First-principles data

Formula & Space group & Case & Functional & Result \\
\hline
CaAgP & P-62m & Sr substituting for Ag, in the growth that favours it most & r2SCAN with HSE06 band edges & E$_{form}$ at the VBM (q = +1) 1.85 eV; E$_{form}$ at the VBM (q = 0) 1.99 eV \\
octachloronaphthalene (C$_{10}$Cl$_8$) & P2$_1$/c & F substituting for Cl, site 4e at 0.25 0.57 0.26, in equilibrium with the phases into which the crystal would decompose & r2SCAN+rVV10 with HSE06 band edges & E$_{form}$ at the VBM (q = 0) 0.40 eV \\